formula & space group & system & functional & remark & result \\
\hline
Ti$_{2}$AlN MAX phase & - & at 15 gigapascals & WC & - & mean density of states in a window of roughly ±0.2 eV centred on E$_{F}$ 0.427 states/eV per atom \\
NiAs-type scandium monotelluride & - & - & PBE & - & mean density of states in a window of roughly ±0.2 eV centred on E$_{F}$ 0.809 states/eV per atom; average band velocity magnitude at E$_{F}$ 3.086 10⁵ m/s \\
9R metallic lithium & No. 166 & [11-20]–[0001] shear strain: +3.38% & r²SCAN+D4 & - & mean density of states in a window of roughly ±0.2 eV centred on E$_{F}$ 0.457 states/eV per atom; average band velocity magnitude at E$_{F}$ 8.525 10⁵ m/s; strain energy E$_{s}$ 0.476 meV/atom; shearing stress 0.178 GPa \\
AlB2-type ScB2 & P6/mmm & at 10 GPa & LDA & - & mean density of states in a window of roughly ±0.2 eV centred on E$_{F}$ 0.296 states/eV per atom; average band velocity magnitude at E$_{F}$ 6.151 10⁵ m/s \\
Nb$_{2}$TaC$_{3}$ & No. 164 & - & optB86b-vdW & - & mean density of states in a window of roughly ±0.2 eV centred on E$_{F}$ 0.326 states/eV per atom \\
Na$_{2}$CdSi(110) & No. 216 & 12.3 Å thick film & r2SCAN & doubtful & mean density of states in a window of roughly ±0.2 eV centred on E$_{F}$ 0.033 states/eV per atom \\
Pd & Fm-3m & +2% biaxial strain in the (001) plane & revPBE+SOC & - & mean density of states in a window of roughly ±0.2 eV centred on E$_{F}$ 2.023 states/eV per atom; average band velocity magnitude at E$_{F}$ 2.940 10⁵ m/s \\
CuAl$_{2}$S$_{4}$ & - & two-dimensional structure, 2L, θ = 180°, S atop S & PBE+D3(BJ) & - & mean density of states in a window of roughly ±0.2 eV centred on E$_{F}$ 0.300 states/eV per atom; binding energy per unit area between the two layers 0.538 J/m² \\